DFT results

Crystal  Method  Remark  Result
film of tetragonal Ba₂SnO₄(001) on cubic Si(110), lattice match 2  r2SCAN+rVV10  -  work per unit area to separate the interface into two free surfaces 1.03 J/m²; shortest distance across the interface 1.66 Å; interface dipole potential -4.20 eV
P63/mmc Ti(10-11) on P4/nmm ThOS(001)  r2SCAN+rVV10  this method failed a lab check: work of separation  work per unit area to separate the interface into two free surfaces 2.56 J/m²
I4/mmm Bi2O2Se(103) on Fm-3m ThO2(110)  r2SCAN+rVV10  -  work per unit area to separate the interface into two free surfaces 0.85 J/m²; shortest distance across the interface 2.27 Å; interface dipole potential 1.26 eV
film of hexagonal GaN(11-20) on trigonal Si₃N₄(10-10)  r2SCAN+rVV10  -  work per unit area to separate the interface into two free surfaces 2.15 J/m²; shortest distance across the interface 1.72 Å; interface dipole potential -2.27 eV
film of hexagonal Ti₂GaN(0001) on 4H SiC(10-10)  r2SCAN+rVV10  this method failed a lab check: work of separation  work per unit area to separate the interface into two free surfaces 4.66 J/m²
film of orthorhombic ZrSi(001) on SiC(110) (F-43m)  r2SCAN+rVV10  this method failed a lab check: work of separation  work per unit area to separate the interface into two free surfaces 2.77 J/m²
Im-3m W(110) on P-3m1 HfS2(0001)  r2SCAN+rVV10  this method failed a lab check: work of separation  work per unit area to separate the interface into two free surfaces 1.55 J/m²
film of orthorhombic Sc₂Te₃(001) on cubic PbS(110)  r2SCAN+rVV10  -  work per unit area to separate the interface into two free surfaces 1.06 J/m²; shortest distance across the interface 2.57 Å
film of cubic Dy₂O₃(110) on rhombohedral RbHoO₂(10-14)  r2SCAN+rVV10  -  work per unit area to separate the interface into two free surfaces 1.41 J/m²; shortest distance across the interface 2.25 Å; interface dipole potential 0.91 eV
film of 4H SiC(11-20) on rhombohedral Fe₂O₃(01-12)  r2SCAN+rVV10  -  work per unit area to separate the interface into two free surfaces 3.33 J/m²; shortest distance across the interface 1.67 Å; interface dipole potential 0.90 eV
film of cubic ScNi₂(100) on rhombohedral KLaO₂(10-14)  r2SCAN+rVV10  this method failed a lab check: work of separation  work per unit area to separate the interface into two free surfaces 1.35 J/m²
film of cubic KI(110) on cubic In₂O₃(110)  r2SCAN+rVV10  -  work per unit area to separate the interface into two free surfaces 0.592 J/m²; shortest distance across the interface 2.74 Å; interface dipole potential -0.564 eV
Im-3m W(100) on 6H SiC(10-10)  r2SCAN+rVV10  this method failed a lab check: work of separation  work per unit area to separate the interface into two free surfaces 6.04 J/m²
I4/mmm ZrAl3(001) on F-43m BeSe(110)  r2SCAN+rVV10  this method failed a lab check: work of separation  work per unit area to separate the interface into two free surfaces 0.762 J/m²
film of tetragonal ZrH₂(101) on tetragonal SnF₄(001)  r2SCAN+rVV10  this method failed a lab check: work of separation  work per unit area to separate the interface into two free surfaces 1.78 J/m²
C2/m Ni3Sn4(001) on Fm-3m NaCl(100), fit 2  r2SCAN+rVV10  this method failed a lab check: work of separation  work per unit area to separate the interface into two free surfaces 0.306 J/m²
film of TaN(10-10) (P-6m2) on rhombohedral Ba₂BiSbO₆(11-20)  r2SCAN+rVV10  this method failed a lab check: work of separation  work per unit area to separate the interface into two free surfaces 1.10 J/m²
Sn(100)/ZrO₂(001) (baddeleyite structure) stack  r2SCAN+rVV10  this method failed a lab check: a work of adhesion's change between two substrates  reversible work per unit area to separate the interface into two free surfaces 0.65 J/m²; adhesion work (no more than twice the surface energy of the metal) 0.65 J/m²; contact angle θ 85 degrees
film of cubic Nb₃Te(100) on orthorhombic Sr₂Sn(100)  r2SCAN+rVV10  this method failed a lab check: work of separation  work per unit area to separate the interface into two free surfaces 1.54 J/m²
film of orthorhombic BaZnOS(001) on GaSe(0001) (P-6m2)  r2SCAN+rVV10  -  work per unit area to separate the interface into two free surfaces 0.243 J/m²; shortest distance across the interface 3.41 Å; interface dipole potential 0.00893 eV
Pnnm FeSe2(010) on Fm-3m MgO(100), fit 2  r2SCAN+rVV10  -  work per unit area to separate the interface into two free surfaces 0.395 J/m²; shortest distance across the interface 2.90 Å; interface dipole potential 0.248 eV
film of hexagonal NbB₂(10-11) on hexagonal CdSe(0001)A  r2SCAN+rVV10  this method failed a lab check: work of separation  work per unit area to separate the interface into two free surfaces 0.83 J/m²
film of tetragonal CuGaSe₂(110) on cubic NbRuSb(110)  r2SCAN+rVV10  -  work per unit area to separate the interface into two free surfaces 1.67 J/m²; shortest distance across the interface 2.50 Å; interface dipole potential 0.878 eV
Fd-3m Ca2Nb2O7(110) on Fd-3m Si(110)  r2SCAN+rVV10  -  work per unit area to separate the interface into two free surfaces 1.07 J/m²; shortest distance across the interface 1.73 Å